Within r2SCAN meta-GGA, Sr2Si2AsP3 in C2 is found to have an average distance d$_{avg}$ from As to the 2 nearest atoms of 2.353 Å and an average distance d$_{avg}$ from P to the 2 nearest atoms of 2.248 Å.